DFT results

formula	symmetry	method	remark	result
Cu₄HgSn	F4̄3m	DFT (r2SCAN)	-	net moment 0.00 μB/formula unit
CaRuNi₃O₈	R3̄m	DFT (PBEsol)	another spin order may be lower	total magnetic moment 1.58 μB per formula unit
TiMnIr₆	P6̄m2	rev-vdW-DF2+SOC	another spin order may be lower	total spin moment 1.21 μB/formula unit
MnZn₄	Im3̄m	DFT (r2SCAN)	not the ground state	net magnetic moment 0.00 μB/formula unit
ZnAu₂O₄	C2/c	DFT (r2SCAN)	-	net magnetic moment 0.00 μB per formula unit
HfFeNi₄	R3m	DFT (r2SCAN)	another spin order may be lower	magnetic moment 4.27 μB per formula unit
L10 NiPd	-	DFT (PBE)	-	net moment 1.1 μB/formula unit
Ru₅Cu₂Ni	R3̄m	DFT (r2SCAN)	another spin order may be lower	total spin moment 2.01 μB per formula unit
RbOsF₆	R3̄m	DFT (r2SCAN)	other calculations of this phase find no net moment	net moment 3.00 μB per formula unit
LiY2Pt	Fm-3m	DFT (r2SCAN)	-	net moment 0.00 μB per formula unit
Mn₃CrTe₄	P3̄m1	DFT (r2SCAN)	-	net moment 1.00 μB per formula unit
SrCeBiAuO₆	P2/m	DFT (r2SCAN)	-	total spin moment per formula unit 0.00 μB
KMn₂O₄	P2₁/m	DFT (r2SCAN)	-	magnetic moment per formula unit 0.00 μB
BaGd2O4	Pnma	DFT (r2SCAN)	-	total magnetic moment 0.00 μB/formula unit
CeScCdH₇	Pm	r2SCAN+rVV10	the magnetic order is undecided	total spin moment 1.31 μB/formula unit
chromium(II) sulfide (CrS)	P6₃/mmc	DFT (r2SCAN)	-	net moment 0.00 μB/formula unit